Simulation summary

BaSb2O6 (P-31m), gap: HSE06, wavelength: 589, thickness: 500 by an independent-particle absorption spectrum (r2SCAN, shifted to HSE06's gap) → computed offset of the absorption edge above Eg 0.50 eV, RI at 589 nm 1.80, birefringence Δn at 589 nm 0.031